compound	space group	functional	remark	result
tetragonal Sr2Si2S5O	No. 139	r²SCAN	-	conventional cell volume (20 atoms) 368.2 Å³
rutile TaO2	P42/mnm	SevenNet-0 (machine-learned potential)	-	conventional cell volume (Z = 2) 71.85 Å³
orthorhombic MoOs3	No. 59	MACE-MPA-0 (machine-learned potential)	-	conventional cell volume (Z = 2) 118.1 Å³
cubic HfCo2	No. 227	PET-OMat-S (machine-learned potential)	-	conventional cell volume 323.0 Å³; number of formula units Z 8
orthorhombic VRuO4	No. 65	GGA-PBE	-	conventional cell volume 122.8 Å³; number of atoms in the cell 12
orthorhombic Ti2MnCo3Sb3	No. 44	r²SCAN	-	conventional cell volume (18 atoms) 301.5 Å³; volume per atom 16.75 Å³
tetragonal Zr8C4S	No. 115	SevenNet-l3i5 (machine-learned potential)	-	conventional cell volume (13 atoms) 222.3 Å³
ZrGeO4	P4/nbm	rigid-ion Morse (force field)	-	conventional cell volume 124.6 Å³; number of atoms in the cell 12; volume per atom 10.38 Å³
monoclinic TaAs2	No. 12	GGA-PBEsol	-	conventional cell volume 212.3 Å³; number of atoms in the cell 12; volume per atom 17.69 Å³
trigonal ZrSn3SSe7	No. 156	LDA	-	conventional cell volume 286.7 Å³; number of atoms in the cell 12
tetragonal SrCu2GeS4	No. 121	HSE06+D3	-	conventional cell volume (Z = 2) 310.9 Å³
tetragonal Sc4Ru3Co	No. 139	r²SCAN	-	conventional cell volume (Z = 2) 255.4 Å³
orthorhombic Ag2MgSiTe4	No. 62	r²SCAN	-	conventional cell volume (Z = 4) 1039 Å³
Sc3IrO6	R-3	r²SCAN	-	conventional cell volume (hexagonal axes) 702.6 Å³; number of atoms in the cell 60
cubic CdCo2Ge	No. 225	PET-OMat-S (machine-learned potential)	-	conventional cell volume (Z = 4) 217.5 Å³
tetragonal LaCo2B2	No. 139	GGA-PBE	-	conventional cell volume (10 atoms) 133.1 Å³
rhombohedral Y6MgC3S4	No. 166	HSE	-	conventional cell volume (hexagonal axes, Z = 3) 787.1 Å³
double perovskite Ba2MnWO6	Fm-3m	GGA-PBEsol	not the ground state	conventional cell volume 539.4 Å³; number of atoms in the cell 40
orthorhombic YNiSi3	No. 65	r²SCAN+rVV10	-	conventional cell volume 322.8 Å³; number of atoms in the cell 20
rhombohedral Li4Ag2InBi	No. 160	MACE-MPA-0 (machine-learned potential)	-	conventional cell volume (hexagonal axes) 457.8 Å³; number of atoms in the cell 24
hexagonal Au5In	No. 187	PET-MAD-S 1.6 (machine-learned potential)	-	conventional cell volume (6 atoms) 111.6 Å³
kyawthuite (BiSbO4)	C2/c	r²SCAN	-	conventional cell volume 315.4 Å³; number of formula units Z 4
CeThO4	I41/amd	r²SCAN	-	conventional cell volume 337.0 Å³; number of atoms in the cell 24
trigonal Mg4SnTe2	No. 156	r²SCAN	-	conventional cell volume (Z = 1) 216.2 Å³